Simulation summary

When Ag2B2TeS2Se in C2 (+3.6% biaxial strain in the (001) plane, other dimensions held) is calculated with DFT-r2SCAN, the frequency of the lowest Γ-point optical mode (negative values denote imaginary frequencies) is 29.68 cm⁻¹, the mean clamped-ion dielectric constant is 8.222 and the directionally averaged long-wavelength refractive index is 2.867. When MgNi4Cu in F-43m, no. 216 is calculated with DFT-r2SCAN, the total magnetic moment per atom is 0.26 Bohr magnetons per atom. We ran r2SCAN+rVV10 on In4AsSe3 in I4/mmm, no. 139 and found that its lowest antisite pair formation energy is 1.65 eV. When In2GaP3 in C2/m, no. 12 is calculated with DFT-HSE06, the computed bandgap is 0.00 eV. When BiInO4 in P2/c is calculated with DFT-r2SCAN, the n-type DOS effective mass is 0.13 m_0, the effective conduction band density of states (300 K) is 1.2e+18 cm⁻³, the energy distance from the lowest conduction band to the next is 3.26 eV, the mh is 4.6 m_0, the DOS effective mass m*_DOS (holes) is 9.5 m_0 and the effective density of states in the valence band at 300 K is 7.4e+20 cm⁻³. When Na2ScO6Cl in R-3 is calculated with rVV10 (remark: without LO-TO splitting), the highest phonon wavenumber at q = 0 (without LO–TO splitting) is 667 cm⁻¹. When MnReF6 in R-3, no. 148 is calculated with r2SCAN+U, the shortest Re–F distance is 1.96 Å and the shortest Mn–F distance is 2.11 Å. When Sc2Mg3Ni2 in Cmmm, no. 65 is calculated with DFT-r2SCAN, the EFG tensor eigenvalue Vzz for Sc is 2.00 ×10²¹ V/m², the EFG asymmetry parameter η at the Sc site is 0.68, the Sc quadrupolar coupling constant CQ (absolute value) is 10.6 MHz, the highest-frequency Sc NQR line is 2.17 MHz, the EFG tensor eigenvalue Vzz for Ni is 6.35 ×10²¹ V/m² and the EFG asymmetry parameter η at the Ni site is 0.87. When Ag4Zn5Ga in P4/mmm, no. 123 is calculated with DFT-r2SCAN, the DOS at the Fermi level is 0.28 per eV per atom. When BiAuO2 in R-3m, no. 166 is calculated with DFT-r2SCAN, the shortest Au–O distance is 2.01 Å and the shortest Bi–O distance is 2.39 Å. When Mg2RuH6 in Fm-3m, no. 225 is calculated with HSE06+BSE, the refractive index at 589 nm including excitonic effects is 2.409. When MnPt2Zn in I4/mmm is calculated with DFT-r2SCAN, the ρλ figure of merit along the worst transport axis is 27.8 ×10⁻¹⁶ Ω m². When Y4Co3 in R-3m is calculated with DFT-r2SCAN, the Y 4d projected DOS at the Fermi level (states/eV per Y atom) is 0.23 and the Co 3d projected DOS at the Fermi level (states/eV per Co atom) is 0.23. When a film of I-42d MgGeP2(001) on I-42d ZnSnAs2(100) is calculated with r2SCAN+rVV10 with dielectric-dependent hybrid r2SCAN band edges (remark: not checked against measurements), the barrier height for holes going from MgGeP2 to ZnSnAs2 is -0.87 eV and the barrier height for electrons going from ZnSnAs2 to MgGeP2 is 0.77 eV. When a film of Pm-3m TaIr3(111) on P-3m1 TiTe2(0001), fit 2 is calculated with r2SCAN+rVV10, the work of separation W_sep is 1.75 J m⁻², the shortest nearest-neighbour distance across the interface is 2.61 Å and the contact potential difference Φ(TaIr3) − Φ(TiTe2) is 0.285 eV. When holes in InCl in Cmcm is calculated with r2SCAN + SOC, the (S²σ/τ)_max at T = 300 K is 7.9 ×10¹⁰ W/(m K² s), the (S²σ/τ)_max at T = 600 K is 17 ×10¹⁰ W/(m K² s) and the (S²σ/τ)_max at T = 900 K is 25 ×10¹⁰ W/(m K² s). We ran DFT-r2SCAN on La3PtIn in P21/m, no. 11 and found that its La 5d electron count per atom (filled states) is 2.2, its band center ε_5d − EF of occupied La states is -1.73 eV, its La 4f electron count per atom (filled states) is 0.2, its band center ε_4f − EF of occupied La states is -1.74 eV, its Pt 5d electron count per atom (filled states) is 8.8 and its band center ε_5d − EF of occupied Pt states is -3.77 eV. When La4PtAsTe2 in P2/m, no. 10 is calculated with r2SCAN+rVV10, the ρλ figure of merit along the worst transport axis is 45.2 ×10⁻¹⁶ Ω m². When BaMn(SO4)2 in R-3, no. 148 (T = 600 K) is calculated with r2SCAN+U, the phonon thermal conductivity (κph) is 1.2 W/(m K), the monoisotopic lattice thermal conductivity is 1.2 W/(m K), the lattice thermal conductivity of a polycrystal with 100 nm grains is 1.1 W/(m K), the thermal diffusivity α (lattice only) is 0.45 mm²/s, the isochoric heat capacity per unit volume is 2.72 MJ/(m³ K) and the Cv-weighted anharmonic phonon linewidth as % of frequency is 7.0. We ran r2SCAN+rVV10 on Ba2ZnHfS5 in Cmc21, no. 36 and found that its EFG tensor eigenvalue Vzz for Zn is 8.37 ×10²¹ V/m², its EFG asymmetry parameter η at the Zn site is 0.35, its Zn quadrupolar coupling constant CQ (absolute value) is 24.7 MHz, its highest-frequency Zn NQR line is 7.24 MHz, its EFG tensor eigenvalue Vzz for Hf is -17.1 ×10²¹ V/m² and its EFG asymmetry parameter η at the Hf site is 0.58. When Zn2SnGeN4 in I-4, no. 82 (under uniaxial strain of -0.5% in the [001] direction) is calculated with DFT-r2SCAN (remark: without LO-TO splitting), the highest phonon wavenumber at q = 0 (without LO–TO splitting) is 721 cm⁻¹. When K2Ag2ThS4 in C2/m, no. 12 is calculated with DFT-r2SCAN, the r2SCAN Eg w/o SOC is 1.87 eV. We ran DFT-r2SCAN on TiPt14Cu in P4/mmm, no. 123 and found that its formation energy is -0.28 eV atom⁻¹. When RaSrN4 in C2 is calculated with DFT-r2SCAN, the N 2p electron count per atom (filled states) is 3.6 and the band center ε_2p − EF of occupied N states is -5.62 eV.